Calculated properties

La$_{8}$As$_{3}$P$_{3}$N (space group #166), neutral point defect Vac$_\text{La}$ (6-fold site), periodic cell with 30 atoms
functional: r2SCAN meta-GGA
mean outward shift of the defect site's first shell of neighbours: 0.034 Å
largest shift of a host atom: 0.334 Å

BiIrY (space group #157), neutral point defect Vac$_\text{Bi}$, periodic cell with 27 atoms
functional: r2SCAN meta-GGA
remark: doubtful: the result may have an error that comes from the set-up or the analysis
mean outward shift of the defect site's first shell of neighbours: 0.149 Å

Pd$_{2}$PtY$_{3}$Mg$_{3}$ (space group #157), neutral point defect Pt$_\text{Y}$, periodic cell with 54 atoms
functional: r2SCAN meta-GGA
mean outward shift of the defect site's first shell of neighbours: -0.127 Å
largest shift of a host atom: 0.429 Å

RhNaSe$_{2}$ (space group #166), neutral point defect Rh$_\text{Se}$, periodic cell with 28 atoms
functional: r2SCAN meta-GGA
mean outward shift of the defect site's first shell of neighbours: 0.008 Å
largest shift of a host atom: 0.066 Å

Y4CNO2 (space group I4/mmm), neutral N-on-C antisite, 32-atom cell
functional: r2SCAN meta-GGA
mean outward shift of the defect site's first shell of neighbours: 0.005 Å
largest shift of a host atom: 0.030 Å

AlInScY (space group #99), neutral point defect Vac$_\text{Sc}$, periodic cell with 32 atoms
functional: r2SCAN meta-GGA
mean outward shift of the defect site's first shell of neighbours: -0.186 Å
largest shift of a host atom: 0.212 Å

BaZnCl4 (space group Pbcn), neutral Cl vacancy (site 1 of 2), 24-atom cell
functional: r2SCAN meta-GGA
mean outward shift of the defect site's first shell of neighbours: -0.397 Å
largest shift of a host atom: 0.399 Å

SnPdCu$_{2}$ (space group #31), neutral point defect Pd$_\text{Cu}$ (site 2 of 2), periodic cell with 32 atoms
functional: r2SCAN meta-GGA
mean outward shift of the defect site's first shell of neighbours: 0.029 Å
largest shift of a host atom: 0.103 Å